Computed values

Compound; Symmetry; Theory; Remark; K/μ; Longitudinal elastic wave velocity (vl) [km/s]; Speed of sound (transverse waves) [km/s]; Mean sound speed [km/s]; Debye temperature [K]; Minimum lattice thermal conductivity [W/m·K]
Ca3Zn2Ga; P-3m1; DFT-r2SCAN; metallic, and in good metals electrons carry most of the heat; 1.48; 4.50; 2.68; 2.97; 305; 0.65